Computed values

PtCd2Ga [P6_3/mmc] by DFT (r2SCAN) => L* 81, a* coordinate in CIELAB color space 0.00, CIELAB yellow-blue coordinate b* -1, CIELAB chroma C* 1
CaRhAs2 [Pnma] by DFT (r2SCAN) => L* 74, a* coordinate in CIELAB color space -3, CIELAB yellow-blue coordinate b* 2, CIELAB chroma C* 4
Ni5RhZn4 [P4/mmm] by DFT (r2SCAN) => L* 84, a* coordinate in CIELAB color space 0.00, CIELAB yellow-blue coordinate b* 10, CIELAB chroma C* 10
Sc4P3 [R-3m] by DFT (r2SCAN) => L* 63, a* coordinate in CIELAB color space 0.00, CIELAB yellow-blue coordinate b* -8, CIELAB chroma C* 8